Computed values

Calculations on Rb2ZnI4 (P2_1/m) with HSEsol yield a calculated lowest direct bandgap of 4.17 eV, a calculated SOC-corrected band gap of 3.89 eV, a theoretical density of 4.09 g/cc and a formation energy with respect to competing phases of -22 meV per atom.